hexagonal NbCoRu (P6<sub>3</sub>/mmc) / r2SCAN / interband ε2 (3 eV): 34 / interband ε2 (5 eV): 12
orthorhombic WMoRh<sub>2</sub> (Pmm2) / r2SCAN / interband ε2 (3 eV): 29 / interband ε2 (5 eV): 12
trigonal Y<sub>2</sub>NiPt<sub>3</sub>In<sub>2</sub> (P3m1) / r2SCAN / interband ε2 (0.5 eV): 93 / interband ε2 (0.75 eV): 45 / interband ε2 (1 eV): 28 / interband ε2 (1.25 eV): 23 / interband ε2 (1.5 eV): 19 / interband ε2 (2 eV): 12
tetragonal TaNb<sub>4</sub>Sb<sub>4</sub> (I4/m) / r2SCAN / interband ε2 (3 eV): 16 / interband ε2 (5 eV): 12